Computed values

InRuCa4 in C2/c was studied in DFT (r2SCAN), where its hull distance equals 78 meV atom⁻¹, its cohesive energy (E_coh) equals 3.02 eV per atom, its density of states at the Fermi energy equals 0.42 per eV per atom, its bare Sommerfeld coefficient equals 5.94 mJ/(mol K²) and its density ρ equals 3.60 g cm⁻³.
ZnAuHf in P-62m was studied in DFT (r2SCAN), where its hull distance equals 0.0 meV atom⁻¹, its cohesive energy (E_coh) equals 4.22 eV per atom, its density of states at the Fermi energy equals 0.24 per eV per atom, its bare Sommerfeld coefficient equals 1.68 mJ/(mol K²), its density ρ equals 13.75 g cm⁻³ and its formation energy with SOC equals -0.509 eV per atom.
AuNi2Mn in I4/mmm was studied in DFT (r2SCAN), where its hull distance equals 102 meV atom⁻¹, its cohesive energy (E_coh) equals 4.10 eV per atom, its density of states at the Fermi energy equals 0.55 per eV per atom, its bare Sommerfeld coefficient equals 5.20 mJ/(mol K²), its density ρ equals 11.75 g cm⁻³ and its formation energy with SOC equals -0.131 eV per atom.
Within DFT (r2SCAN), ZnCuPtMn in F-43m is found to have a hull distance of 74 meV atom⁻¹, a cohesive energy (E_coh) of 3.94 eV per atom, a density of states at the Fermi energy of 0.28 per eV per atom, a bare Sommerfeld coefficient of 2.60 mJ/(mol K²), a density ρ of 11.52 g cm⁻³ and a formation energy with SOC of -0.356 eV per atom.
Sc4RhAg3 in P4/mmm was studied in DFT (r2SCAN), where its hull distance equals 13 meV atom⁻¹, its cohesive energy (E_coh) equals 4.23 eV per atom, its density of states at the Fermi energy equals 0.72 per eV per atom, its bare Sommerfeld coefficient equals 13.60 mJ/(mol K²) and its density ρ equals 6.61 g cm⁻³.
Within DFT (r2SCAN), Ir2Rh2Ni3 in C2/m is found to have a hull distance of 36 meV atom⁻¹, a cohesive energy (E_coh) of 5.56 eV per atom, a density of states at the Fermi energy of 1.10 per eV per atom, a bare Sommerfeld coefficient of 18.20 mJ/(mol K²), a density ρ of 14.41 g cm⁻³ and a formation energy with SOC of 0.010 eV per atom.
Within DFT (r2SCAN), Al8Mn4Yb in I4/mmm is found to have a hull distance of 1 meV atom⁻¹, a cohesive energy (E_coh) of 3.70 eV per atom, a density of states at the Fermi energy of 0.56 per eV per atom, a bare Sommerfeld coefficient of 17.2 mJ/(mol K²), a density ρ of 5.02 g cm⁻³ and a formation energy with SOC of -0.342 eV per atom.
Ir3Rh2V3 in Immm was studied in DFT (r2SCAN), where its hull distance equals 58 meV atom⁻¹, its cohesive energy (E_coh) equals 6.26 eV per atom, its density of states at the Fermi energy equals 0.76 per eV per atom, its bare Sommerfeld coefficient equals 14.40 mJ/(mol K²), its density ρ equals 14.19 g cm⁻³ and its formation energy with SOC equals -0.479 eV per atom.
Within DFT (r2SCAN), Ba2AuZn4Al3 in P-4m2 is found to have a hull distance of 96 meV atom⁻¹, a cohesive energy (E_coh) of 2.71 eV per atom, a density of states at the Fermi energy of 0.42 per eV per atom, a bare Sommerfeld coefficient of 9.9 mJ/(mol K²), a density ρ of 5.99 g cm⁻³ and a formation energy with SOC of -0.299 eV per atom.
Sn2Pd3La in C2/m was studied in DFT (r2SCAN), where its hull distance equals 35 meV atom⁻¹, its cohesive energy (E_coh) equals 4.57 eV per atom, its density of states at the Fermi energy equals 0.49 per eV per atom, its bare Sommerfeld coefficient equals 6.84 mJ/(mol K²), its density ρ equals 9.06 g cm⁻³ and its formation energy with SOC equals -0.774 eV per atom.
CuSc3Ge3 in C2/m was studied in DFT (r2SCAN), where its hull distance equals 32 meV atom⁻¹, its cohesive energy (E_coh) equals 4.73 eV per atom, its density of states at the Fermi energy equals 0.46 per eV per atom, its bare Sommerfeld coefficient equals 7.70 mJ/(mol K²) and its density ρ equals 5.52 g cm⁻³.
CuMg2Y2 in Ibam was studied in DFT (r2SCAN), where its hull distance equals 78 meV atom⁻¹, its cohesive energy (E_coh) equals 3.20 eV per atom, its density of states at the Fermi energy equals 0.69 per eV per atom, its bare Sommerfeld coefficient equals 8.10 mJ/(mol K²) and its density ρ equals 3.98 g cm⁻³.
Mn2LaC2 in Fddd was studied in DFT (r2SCAN), where its hull distance equals 93 meV atom⁻¹, its cohesive energy (E_coh) equals 5.28 eV per atom, its density of states at the Fermi energy equals 0.52 per eV per atom, its bare Sommerfeld coefficient equals 6.10 mJ/(mol K²) and its density ρ equals 6.94 g cm⁻³.
Within DFT (r2SCAN), Y6RhAu5 in Immm is found to have a hull distance of 45 meV atom⁻¹, a cohesive energy (E_coh) of 4.84 eV per atom, a density of states at the Fermi energy of 0.61 per eV per atom, a bare Sommerfeld coefficient of 17.4 mJ/(mol K²), a density ρ of 9.95 g cm⁻³ and a formation energy with SOC of -0.920 eV per atom.
ZrMnGe2 in Pbam was studied in DFT (r2SCAN), where its hull distance equals 0.0 meV atom⁻¹, its cohesive energy (E_coh) equals 4.71 eV per atom, its density of states at the Fermi energy equals 0.43 per eV per atom, its bare Sommerfeld coefficient equals 4.08 mJ/(mol K²) and its density ρ equals 7.35 g cm⁻³.
Ga2EuSi2O8 in P-3 was studied in DFT (r2SCAN), where its hull distance equals 1 meV atom⁻¹, its cohesive energy (E_coh) equals 5.81 eV per atom, its density of states at the Fermi energy equals 0.08 per eV per atom, its bare Sommerfeld coefficient equals 2.6 mJ/(mol K²) and its density ρ equals 4.28 g cm⁻³.